Task: estimate the DFT (PBEsol) result for In3GaAl2Sb6 (Cm, #8).
Answer: aggregate compressional wave velocity VP 3.902 km s⁻¹, transverse wave speed cT in a polycrystalline solid 2.161 km s⁻¹ and Debye temperature (elastic) 226.6 K

Q: What does PET-MAD-S 1.6 (machine-learned potential) give for FrCsAgGaCl6 (F-43m)?
A: The aggregate compressional wave velocity VP is 3.443 km s⁻¹, the transverse wave speed cT in a polycrystalline solid is 1.886 km s⁻¹ and the Debye temperature (elastic) is 208.0 K.

Task: estimate the DFT (PBEsol) result for SnGe2N4 (Imma, #74).
Answer: aggregate compressional wave velocity VP 7.536 km s⁻¹, transverse wave speed cT in a polycrystalline solid 4.486 km s⁻¹ and Debye temperature (elastic) 664.0 K

Task: estimate the r2SCAN meta-GGA result for LaHg2Cd (Fm-3m, #225).
Answer: aggregate compressional wave velocity VP 2.832 km s⁻¹, transverse wave speed cT in a polycrystalline solid 1.267 km s⁻¹ and Debye temperature (elastic) 145.1 K